First-principles data

BaZnSn2Se6 [C2/c] by r2SCAN+rVV10 → Ba-site Vzz 8.84 ×10²¹ V/m², asymmetry parameter η of the Ba EFG tensor 0.46, Ba quadrupolar coupling magnitude 50.4 MHz, maximum barium nuclear quadrupole resonance (NQR) frequency 26.1 MHz, Zn-site Vzz 6.27 ×10²¹ V/m², asymmetry parameter η of the Zn EFG tensor 0.28
α-Zn2BaAs2 (001) surface [#62] by RPBE → H adsorption energy (RPBE) -0.07 eV
hexagonal NiHfP [#187] by r2SCAN meta-GGA → elastic stiffness constant C11 367 GPa, elastic stiffness constant C12 168 GPa, elastic stiffness constant C13 116 GPa, elastic stiffness constant C33 259 GPa, elastic stiffness constant C44 110 GPa
ZnAl2 [Pnma] by r2SCAN meta-GGA → Fermi-level DOS projected onto Zn 3d orbitals (per eV per Zn atom) 0.016, Fermi-level DOS projected onto Al 3p orbitals (per eV per Al atom) 0.27
orthorhombic CrF5 [#62] by r2SCAN+U+rVV10 → average Bader volume per Cr atom 5.9 Å^3, average Bader volume per F atom 14.7 Å^3
cubic Ca4LiB3N6 [#229], neutral hydrogen interstitial, 28-atom cell, from the pure elements by SevenNet-0 (machine-learned potential) → E_f 0.49 eV
GaAlIr2Te8 [P2/m] by r2SCAN+rVV10 → energy cost of exfoliation per unit area (ΔE_exf) 37.3 meV/Å^2, exfoliation energy E_exf (dispersion term omitted) 19.4 meV/Å^2
tetragonal Al5Ga2Ca2 [#123] by r2SCAN meta-GGA → a 4.178 Å, lattice constant c 10.16 Å